r2SCAN linear response gives RbMnFeF6 in No. 47 a magnon bandwidth from linear-response theory of 70 meV, a Curie-Weiss temperature from linear response of -525 K and a spin-wave speed c from linear-response exchange parameters of 23.0 km/s.